When Rb3La2AuS4 (P2/m) is calculated with r2SCAN, the net magnetization is 0.00 Bohr magnetons per atom. We ran r2SCAN on Li₂LaCeO₂Se₂ (#99) and found that its ⟨q_Bader⟩(Li) is 0.87 e, its ⟨q_Bader⟩(La) is 2.06 e, its ⟨q_Bader⟩(Ce) is 2.04 e, its ⟨q_Bader⟩(O) is -1.34 e and its ⟨q_Bader⟩(Se) is -1.58 e. When Zr₅Ir₃ (#193) is calculated with r2SCAN, the reflection dip wavelength λ_dip is 400 nm and the R at the reflectance dip is 50 %. When La₂ScRh₄Al (#139) is calculated with r2SCAN, the crystal density is 8.56 g cm⁻³, the formation energy with respect to competing phases is 232 meV per atom, the cohesive energy per atom is 5.41 eV atom⁻¹ and the DOS(E_F) is 0.54 per eV per atom. When (BIBr2)(BI3) (Pm) is calculated with r2SCAN+rVV10, the E above hull is 8 meV per atom, the cohesive energy per atom is 2.90 eV atom⁻¹, the crystal density is 3.97 g cm⁻³ and the formation enthalpy with spin-orbit coupling is -0.212 eV atom⁻¹. When Zr₃NiRhCuAl₃ (#174) is calculated with r2SCAN, the ħω_p is 2.90 eV, the v_F,rms is 4.21 ×10⁵ m/s, the ρ_0 × λ is 25.9 ×10⁻¹⁶ Ω m², the lowest free-carrier plasma energy is 1.05 eV, the maximum plasma energy ħω_p is 4.80 eV and the figure of merit ρλ along the optimal transport axis is 9.65 ×10⁻¹⁶ Ω m². When KBaVS₄ (#62) is calculated with r2SCAN+rVV10, the incompressibility is 32 GPa. When GaAl3As2Sb2 (Cm) is calculated with r2SCAN, the E_f is -0.39 eV atom⁻¹. We ran r2SCAN on MoMnGaC (P-6m2) and found that its ħω_p is 2.84 eV, its v_F,rms is 2.63 ×10⁵ m/s, its ρ_0 × λ is 18.6 ×10⁻¹⁶ Ω m², its lowest free-carrier plasma energy is 2.31 eV, its maximum plasma energy ħω_p is 3.08 eV and its figure of merit ρλ along the optimal transport axis is 16.6 ×10⁻¹⁶ Ω m². We ran r2SCAN on Sr3Ga3Ge2TaO14 (P321) and found that its vibrational free energy at 50 K is 67 meV per atom, its vibrational free energy at 100 K is 65 meV per atom, its vibrational free energy at 200 K is 54 meV per atom, its vibrational free energy at 298 K is 36 meV per atom, its vibrational free energy at 600 K is -56 meV per atom and its vibrational free energy at 1000 K is -232 meV per atom. We ran r2SCAN+SOC on mobile holes (h⁺) in Sr₃WN₄ (#31) and found that its highest power factor normalised by the relaxation time at 300 K is 7.2 ×10¹⁰ W/(m K² s), its highest power factor normalised by the relaxation time at 600 K is 18 ×10¹⁰ W/(m K² s) and its highest power factor normalised by the relaxation time at 900 K is 23 ×10¹⁰ W/(m K² s). When RbK₂PtO₄ (#119) is calculated with r2SCAN shifted to the HSE06 gap, the ordinary index n_o at 589 nm (E ⊥ c) is 2.79 and the n (E ∥ c, λ = 589 nm) is 1.88. We ran r2SCAN on TaNb₂Al₂ (#127) and found that its ħω_p is 3.55 eV, its v_F,rms is 4.95 ×10⁵ m/s, its ρ_0 × λ is 20.2 ×10⁻¹⁶ Ω m², its lowest free-carrier plasma energy is 2.57 eV, its maximum plasma energy ħω_p is 4.95 eV and its figure of merit ρλ along the optimal transport axis is 10.5 ×10⁻¹⁶ Ω m². We ran r2SCAN on Hg₃ZnSeTe₃ (#25) (+2.4% (001) biaxial strain) and found that its unit-cell edge length a is 4.600 Å, its lattice constant b is 9.201 Å, its c-axis lattice parameter is 6.160 Å, its crystal density is 7.190 g cm⁻³, its ⟨d_NN⟩ is 2.686 Å and its shortest center-to-vertex distance in the Zn coordination polyhedron is 2.653 Å. We ran r2SCAN+rVV10 on NiAl (110) on top of V₃Ge (110), coincidence cell 3 and found that its work of interfacial separation is 3.98 J m-2, its shortest distance across the interface is 2.27 Å and its work function of NiAl minus that of V₃Ge is 1.08 eV. When Fm-3m TaN(100) on Pca21 HfO2(100) is calculated with r2SCAN+rVV10 with HSE06 band edges (remark: this method failed a lab check: a barrier's change between two metals on one substrate), the barrier height Φ_Bn is 1.19 eV and the barrier height Φ_Bp is 4.85 eV.